Computed values

## As4Ga4HgSe (space group R3m), at 300 kelvin
r2SCAN+rVV10 results
ω at 50% κph accumulation: 79 cm-1
ω at 90% κph accumulation: 141 cm-1